Calculated properties

We ran r2SCAN on Sr₂Bi₂O₂Se₃ (C2/m, monoclinic) (absolute temperature 600 K) and found that its frequency at 50% cumulative lattice thermal conductivity for 100 nm grains is 44 1/cm and its frequency at 90% cumulative lattice thermal conductivity for 100 nm grains is 323 1/cm. We ran r2SCAN on lithium peroxide (Li₂O₂) (P6̄2m, hexagonal) (absolute temperature 300 K) and found that its frequency at 50% cumulative lattice thermal conductivity for 100 nm grains is 159 1/cm and its frequency at 90% cumulative lattice thermal conductivity for 100 nm grains is 294 1/cm. We ran r²SCAN+rVV10 on Bi2MgTe4 (R-3m) (at 300 K) and found that its frequency at 50% cumulative lattice thermal conductivity for 100 nm grains is 39 1/cm and its frequency at 90% cumulative lattice thermal conductivity for 100 nm grains is 87 1/cm. When YSc₂N₃ (P3̄m1, trigonal) (absolute temperature 300 K) is calculated with r2SCAN, the frequency at 50% cumulative lattice thermal conductivity for 100 nm grains is 167 1/cm and the frequency at 90% cumulative lattice thermal conductivity for 100 nm grains is 380 1/cm. When niobium oxide dibromide (NbOBr₂) (C2, monoclinic) (absolute temperature 600 K) is calculated with r²SCAN+rVV10, the frequency at 50% cumulative lattice thermal conductivity for 100 nm grains is 81 1/cm and the frequency at 90% cumulative lattice thermal conductivity for 100 nm grains is 698 1/cm. We ran r2SCAN on Ba₄Hf₃O₁₀ (I4/mmm, tetragonal) (absolute temperature 600 K) and found that its frequency at 50% cumulative lattice thermal conductivity for 100 nm grains is 94 1/cm and its frequency at 90% cumulative lattice thermal conductivity for 100 nm grains is 324 1/cm. When magnesium metasilicate orthopyroxene (absolute temperature 600 K) is calculated with r2SCAN, the frequency at 50% cumulative lattice thermal conductivity for 100 nm grains is 104 1/cm and the frequency at 90% cumulative lattice thermal conductivity for 100 nm grains is 367 1/cm. We ran r2SCAN on cubic double perovskite Ba₂ScTaO₆ (absolute temperature 600 K) and found that its frequency at 50% cumulative lattice thermal conductivity for 100 nm grains is 100 1/cm and its frequency at 90% cumulative lattice thermal conductivity for 100 nm grains is 319 1/cm. When NaBe4SbO7 (P63mc) (at 600 K) is calculated with r2SCAN, the frequency at 50% cumulative lattice thermal conductivity for 100 nm grains is 182 1/cm and the frequency at 90% cumulative lattice thermal conductivity for 100 nm grains is 557 1/cm. When lead arsenite (PbAs₂O₄) (P2₁/c, monoclinic) (absolute temperature 300 K) is calculated with r2SCAN, the frequency at 50% cumulative lattice thermal conductivity for 100 nm grains is 29 1/cm and the frequency at 90% cumulative lattice thermal conductivity for 100 nm grains is 380 1/cm. When PdTiTeO₆ (P3̄1c, trigonal) (absolute temperature 300 K) is calculated with r2SCAN, the frequency at 50% cumulative lattice thermal conductivity for 100 nm grains is 83 1/cm and the frequency at 90% cumulative lattice thermal conductivity for 100 nm grains is 224 1/cm. When MnVO(PO4) (P-1) (at 300 K) is calculated with r²SCAN+U, the frequency at 50% cumulative lattice thermal conductivity for 100 nm grains is 91 1/cm and the frequency at 90% cumulative lattice thermal conductivity for 100 nm grains is 245 1/cm. We ran r²SCAN+U on Cs4Mn2PdF12 (I41/amd) (at 300 K) and found that its frequency at 50% cumulative lattice thermal conductivity for 100 nm grains is 33 1/cm and its frequency at 90% cumulative lattice thermal conductivity for 100 nm grains is 214 1/cm. We ran r²SCAN+rVV10 on HgCd₂Se₂S (Cmc2₁, orthorhombic) (absolute temperature 300 K) and found that its frequency at 50% cumulative lattice thermal conductivity for 100 nm grains is 37 1/cm and its frequency at 90% cumulative lattice thermal conductivity for 100 nm grains is 97 1/cm. We ran r²SCAN+rVV10 on YAsTe (Pnma, orthorhombic) (absolute temperature 600 K) and found that its frequency at 50% cumulative lattice thermal conductivity for 100 nm grains is 69 1/cm and its frequency at 90% cumulative lattice thermal conductivity for 100 nm grains is 132 1/cm. When Ba₂HOBr (P3m1, trigonal) (absolute temperature 600 K) is calculated with r²SCAN+rVV10, the frequency at 50% cumulative lattice thermal conductivity for 100 nm grains is 54 1/cm and the frequency at 90% cumulative lattice thermal conductivity for 100 nm grains is 99 1/cm. We ran r²SCAN+rVV10 on BiAsSe (Pnma, orthorhombic) (absolute temperature 600 K) and found that its frequency at 50% cumulative lattice thermal conductivity for 100 nm grains is 47 1/cm and its frequency at 90% cumulative lattice thermal conductivity for 100 nm grains is 172 1/cm. We ran r²SCAN+rVV10 on KPdPS₄ (P4₂/mnm, tetragonal) (absolute temperature 300 K) and found that its frequency at 50% cumulative lattice thermal conductivity for 100 nm grains is 80 1/cm and its frequency at 90% cumulative lattice thermal conductivity for 100 nm grains is 237 1/cm. When CuCrZrS₄ (Cm, monoclinic) (absolute temperature 300 K) is calculated with r2SCAN, the frequency at 50% cumulative lattice thermal conductivity for 100 nm grains is 51 1/cm and the frequency at 90% cumulative lattice thermal conductivity for 100 nm grains is 156 1/cm. We ran r²SCAN+rVV10 on orthorhombic SiS2 (Ibam) (at 300 K) and found that its frequency at 50% cumulative lattice thermal conductivity for 100 nm grains is 146 1/cm and its frequency at 90% cumulative lattice thermal conductivity for 100 nm grains is 339 1/cm. When CsMnP (P4/nmm) (at 600 K) is calculated with r²SCAN+rVV10, the frequency at 50% cumulative lattice thermal conductivity for 100 nm grains is 48 1/cm and the frequency at 90% cumulative lattice thermal conductivity for 100 nm grains is 159 1/cm. When Ba₂Cu₂O₅ (Pna2₁, orthorhombic) (absolute temperature 300 K) is calculated with r2SCAN, the frequency at 50% cumulative lattice thermal conductivity for 100 nm grains is 44 1/cm and the frequency at 90% cumulative lattice thermal conductivity for 100 nm grains is 158 1/cm. When AlGeTe₃ (P3̄1m, trigonal) (absolute temperature 600 K) is calculated with r²SCAN+rVV10, the frequency at 50% cumulative lattice thermal conductivity for 100 nm grains is 41 1/cm and the frequency at 90% cumulative lattice thermal conductivity for 100 nm grains is 78 1/cm. When RbEuI₃ (Cmcm, orthorhombic) (absolute temperature 300 K) is calculated with r²SCAN+rVV10, the frequency at 50% cumulative lattice thermal conductivity for 100 nm grains is 31 1/cm and the frequency at 90% cumulative lattice thermal conductivity for 100 nm grains is 100 1/cm.